Ba3Ca (space group P4/mmm) by r²SCAN => E_coh 2.03 eV atom⁻¹, theoretical density 3.13 g/cm3
BaHTe (space group R3m, rhombohedral) by r2SCAN+rVV10 => electron DOS mass m_de 1.5 mₑ, N_C (300 K) 4.5e+19 cm⁻³, energy offset of the second conduction band from the first 1.20 eV, effective mass of a hole (m*_h) 0.73 mₑ, DOS effective mass m*_DOS (holes) 1.1 mₑ, effective DOS N_v (T = 300 K) 3e+19 cm⁻³
SrAuSn2 (space group P21/m) by r²SCAN => total DOS at the Fermi energy calculated with SOC 0.30 per eV per atom
lanthanum rhodium telluride (La₃RhTe₂) (space group I4/mmm, tetragonal) by GGA-PBEsol => formation energy from the elements -1.21 eV atom⁻¹
barium aluminum oxide (Ba₃Al₄O₉) (space group P-1, triclinic) by r²SCAN => bulk modulus 84 GPa
Rb2KCo2F7 (space group Imm2) by r2SCAN+U => computed minimum direct band gap 3.92 eV
anatase TiO₂ by r²SCAN => temperature derivative of thermal pressure in the a direction at 300 K 4.2 MPa/K, thermal pressure coefficient along the b axis at 300 K 4.2 MPa/K, thermal pressure slope ∂P_th/∂T along c at 300 K 3.0 MPa/K
Au-Zn-Ga compound Au₆Zn₂Ga (space group C2/m, monoclinic) by r²SCAN => ε_2 at 3 eV excluding the intraband (Drude) term 6.6, ε_2 at 5 eV excluding the intraband (Drude) term 4.5
lithium chromium tin sulfide (LiCrSnS₄) (space group Imma, orthorhombic) by r²SCAN => net magnetic moment μ 0.00 Bohr magnetons per atom
Zn₄O(AsO₄)₂ (space group P2₁/c, monoclinic) by r²SCAN => bulk modulus 107 GPa
Ga2TeSe4 (space group I4/m), (101) surface by r²SCAN => surface formation energy 0.33 J/m^2
Zr₂CoPdCu₂In₂ (space group P-4m2, tetragonal) by r²SCAN => V_zz(Zr) 0.37 ×10²¹ V/m², zirconium electric field gradient (EFG) asymmetry parameter 0.91, magnitude of e²qQ/h at the Zr site 1.58 MHz, frequency of the uppermost Zr NQR line 0.424 MHz, V_zz(Co) 0.27 ×10²¹ V/m², cobalt electric field gradient (EFG) asymmetry parameter 0.49
Gd₃BiO₃ (100) on GaAs (110) by r2SCAN+rVV10 => work of interfacial separation 1.20 J/m^2, closest atomic contact across the interface 1.98 angstrom, interface dipole potential step ΔV -1.27 eV
C₂₀H₂₈Ag₂N₄O₁₀S₂ (space group P-1, triclinic) by r2SCAN+rVV10 => bulk modulus 17 GPa
SrAg₂SiSe₄ (space group I222, orthorhombic) by HSE => clamped-ion dielectric permittivity ε(∞) 6.46, optical index n 2.54, n_max − n_min 0.253, reflectivity below the band gap 0.189, electronic polarizability α_e 30.3 Å³ per formula unit
ordered Hg₀.₅Zn₀.₅Te (space group Pmn2₁, orthorhombic) by r2SCAN+rVV10 => elastic stiffness C11 70.6 GPa, elastic stiffness C12 38.9 GPa, elastic stiffness C13 27.8 GPa, elastic stiffness C22 73.7 GPa, elastic stiffness C23 27.8 GPa, elastic stiffness C33 85.8 GPa